1. Ba2Mg3Ga in No. 166: r2SCAN CIELAB lightness L* 81, a* value 0.00, CIE 1976 b* coordinate 7, C* value in CIELAB color space 7
2. Nb2Co2GaSb in I-42d: r2SCAN Pugh ratio (K/G) 1.87, longitudinal speed of sound 6.02 km s⁻¹, transverse wave speed cT 3.36 km s⁻¹, average acoustic velocity 3.74 km s⁻¹, Debye temperature 439 K, minimum phonon thermal conductivity 1.1 W/m-K
3. RbAcSeS in No. 160: r2SCAN+rVV10 average Bader charge of Rb 0.80 e, average Bader charge of Ac 2.03 e, average Bader charge of Se -1.40 e, average Bader charge of S -1.44 e
4. P63/mcm Hf5Ge3(10-10) on F-43m GaAs(110): r2SCAN+rVV10 with HSE06 band edges (remark: this method failed a lab check: a barrier's change between two metals on one substrate) n-SBH 0.56 eV, p-SBH 0.75 eV
5. Y2Cu2O2TeSe in P4mm, electrons: HSE06 with spin–orbit coupling peak τ-scaled power factor σS²/τ at 300 K 10 ×10¹⁰ W/(m K² s), peak τ-scaled power factor σS²/τ at 600 K 30 ×10¹⁰ W/(m K² s), peak τ-scaled power factor σS²/τ at 900 K 52 ×10¹⁰ W/(m K² s)
6. Li3In2(PO4)3 in P21/c: r2SCAN n(In 5s) per atom summed over filled states 0.5, mean energy of the filled indium 5s states measured from the valence band edge -6.21 eV, n(In 5p) per atom summed over filled states 0.8, mean energy of the filled indium 5p states measured from the valence band edge -4.61 eV, n(P 3p) per atom summed over filled states 1.0, mean energy of the filled phosphorus 3p states measured from the valence band edge -4.83 eV
7. Ba3MgTaNbO9 in No. 156, neutral interstitial niobium, pure-element reservoirs, 30-atom supercell: optPBE-vdW (remark: doubtful: it includes the strain energy of another functional's geometry) energy of formation 7.33 eV
8. NaMgAs in No. 129: r2SCAN n(As 4s) per atom summed over filled states 1.8, mean energy of the filled arsenic 4s states measured from the valence band edge -9.74 eV, n(As 4p) per atom summed over filled states 4.9, mean energy of the filled arsenic 4p states measured from the valence band edge -1.56 eV
9. BaAg2RuF8 in No. 10: r2SCAN nearest-neighbour Ru–F distance 1.89 angstrom, nearest-neighbour Ag–F distance 2.38 angstrom, nearest-neighbour Ba–F distance 2.60 angstrom
10. K2PuHfTe4 in No. 10: r2SCAN+rVV10 average Bader volume of K 22.1 Å^3, average Bader volume of Pu 23.5 Å^3, average Bader volume of Hf 16.4 Å^3, average Bader volume of Te 46.3 Å^3
11. Rb4Fe2O5 in C2/c: r2SCAN+U and HSE06 ε(0) 8.9
12. V2WSe4S2 in No. 156: r2SCAN+rVV10 electron density-of-states effective mass 4.6 mₑ, electron effective density of states (Nc) at 300 K 2.5e+20 per cm³, E(next same-spin CB) − E(lowest CB) 0.51 eV, energy of the opposite-spin conduction band minimum above the CBM 0.01 eV, hole eff. mass 1.4 mₑ, density-of-states mass md* for holes 0.95 mₑ
13. WFe2Pt9 in No. 123: r2SCAN tungsten electric field gradient (Vzz) 2.92 ×10²¹ V/m², iron electric field gradient (Vzz) 3.52 ×10²¹ V/m², Fe-site field-gradient asymmetry parameter 0.06
14. NiSiSe in Pca21: r2SCAN effective mass of electrons along the crystallographic c axis 0.65 mₑ, conduction-band effective mass along a 0.73 mₑ, me*[010] 1.3 mₑ
15. MgCd2Te3 in Cmc21, -0.75% uniaxial strain along [001]: r2SCAN theoretical min. direct gap 1.872 eV
16. SrLi4P2 in No. 65: rev-vdW-DF2 volume per atom 18.9 Å^3/atom
17. Y8GaSn2 in No. 12, Mössbauer hyperfine parameters of 119Sn: r2SCAN tin isomer shift referenced to SnO2 or CaSnO3 1.71 mm/s, Sn quadrupole splitting -0.66 mm/s, tin electric field gradient (Vzz) 7.80 ×10²¹ V/m², Sn-site field-gradient asymmetry parameter 0.40
18. La3IrAl3Ge2 in No. 189: r2SCAN Al quadrupolar coupling magnitude 11.1 MHz, highest nuclear quadrupole resonance frequency of aluminum 3.31 MHz, germanium electric field gradient (Vzz) -13.9 ×10²¹ V/m², Ge-site field-gradient asymmetry parameter 0.00, Ge quadrupolar coupling magnitude 65.8 MHz, highest nuclear quadrupole resonance frequency of germanium 11.0 MHz
19. Ba2Sc2O5 in No. 55: r2SCAN r2SCAN Boltzmann-transport lattice thermal conductivity κl along the best-conducting direction at 300 K 4.76 W/m-K
20. ZnSnSbP in I212121: r2SCAN+rVV10 crystal density 5.28 g cm⁻³, cohesive energy 2.99 eV atom⁻¹
21. YInMo2O8 in P-3m1: r2SCAN+U shifted to the HSE06 gap n(0) 1.93, ε_inf 3.74, optical constant n at 589 nm 2.00, birefringence in the long-wavelength limit 0.028, optical birefringence at 589 nm 0.020, Vd 21
22. Zr2Ir in No. 140, +4.5% shear, axes [100] and [001]: PET-OMat-S (machine-learned potential) energy difference ΔE with respect to the unstrained lattice 5.320 meV atom⁻¹, shearing stress 1.909 GPa
23. Sr2PtAu3Al4 in No. 115: r2SCAN (remark: metallic, and in good metals electrons carry most of the heat) Pugh ratio (K/G) 3.09, longitudinal speed of sound 3.79 km s⁻¹, transverse wave speed cT 1.80 km s⁻¹, average acoustic velocity 2.03 km s⁻¹, Debye temperature 219 K, minimum phonon thermal conductivity 0.54 W/m-K
24. MnV(P2O7)2 in P1: HSE06 ε_inf 3.55, real part of the refractive index 1.88, optical birefringence 0.198, reflectivity below the band gap 0.094, optical polarizability 27.9 Å³ per formula unit